Computed values

r2SCAN predicts that BaRhF6 [R-3] has a total magnetic moment per atom of 0.12 μB per atom.
r2SCAN gives tetragonal ZrPd₉Te₂ [P4/mmm, No. 123] a bare conduction-electron plasma energy Ep of 3.11 eV, a lowest unscreened intraband plasma energy over electric-field directions of 2.26 eV, a lowest plasmon excitation energy of 12.63 eV, an absorptance averaged over the solar spectrum in the opaque limit of 43 %, a visible light transmittance of a 10 nm film of 18 % and a hyperbolic window width of 0.00 eV.
r2SCAN gives tetragonal SrCoGe₃ [I4mm, No. 107] an interband imaginary permittivity ε″ at 0.5 eV of 48, an interband imaginary permittivity ε″ at 0.75 eV of 37, an interband imaginary permittivity ε″ at 1 eV of 57, an interband imaginary permittivity ε″ at 1.25 eV of 40, an interband imaginary permittivity ε″ at 1.5 eV of 22 and an interband imaginary permittivity ε″ at 2 eV of 17.
r2SCAN with hybrid band edges gives amorphous Al0.9Si0.1O1.55 on monolayer MoS2 (remark: a learned potential made the glass; this method failed its lab check) a valence band discontinuity (barrier for holes from MoS₂ into Al₀.₉Si₀.₁O₁.₅₅) of 3.182 eV.
PBEsol gives orthorhombic Ti₂VSi₂Ge [Cmmm, No. 65] a mean atomic volume of 14.0 Å^3/atom.
r2SCAN predicts that RuRh [P-3m1] has a near-Fermi-level density of states (DOS, window half-width ≈ 0.2 eV) of 1.158 states/eV per atom.
r2SCAN predicts that orthorhombic CaPt₂Au₁₀ [Fmmm, No. 69] has an enthalpy of formation of -0.20 eV per atom.
PBEsol gives Rh2CrSn [I4/mmm] a resistivity ρa at T = 300 K of 76 uOhm cm and a ρc(300 K) of 35 uOhm cm.
r2SCAN gives ThNi2Si2 [I4/mmm] a bare conduction-electron plasma energy Ep of 4.76 eV, a lowest unscreened intraband plasma energy over electric-field directions of 4.25 eV, a lowest plasmon excitation energy of 16.43 eV, an absorptance averaged over the solar spectrum in the opaque limit of 48 %, a visible light transmittance of a 10 nm film of 27 % and a hyperbolic window width of 0.00 eV.
r2SCAN predicts that orthorhombic aluminium arsenate [C222₁, No. 20] has a C44 of 45.0 GPa, a C55 of 44.7 GPa and a C66 of 19.6 GPa.
r2SCAN+rVV10 predicts that α-germanium monoselenide (under biaxial strain of +3% in the (001) plane) has a maximum distance from Se to its first-shell neighbors of 2.594 Å and a strain perpendicular to the (001) plane of -3.594 %.
r2SCAN gives trigonal PbSi₄C₅ [P3m1, No. 156] a me* of 0.39 mₑ.
r2SCAN gives tetragonal Y₄PtSe₃ [I4/mmm, No. 139] a C11 of 155 GPa, a C12 of 38.3 GPa, a C13 of 32.3 GPa, a C33 of 155 GPa, a C44 of 28.3 GPa and a C66 of 25.1 GPa.
HSE06 predicts that orthorhombic barium hydroxide bromide [Pnma, No. 62] has a computed E_gap of 5.75 eV.
r2SCAN+rVV10 with HSE06 band edges gives F-43m AlAs(110) on I-42d AgAlTe2(101) a valence band lineup (AlAs measured from AgAlTe₂) of -0.04 eV and a conduction band lineup (AlAs measured from AgAlTe₂) of -0.02 eV.
PBEsol gives orthorhombic Fe₉Zn₂Cd [Cmmm, No. 65] (remark: doubtful) a total magnetic moment per atom of 0.79 μB per atom.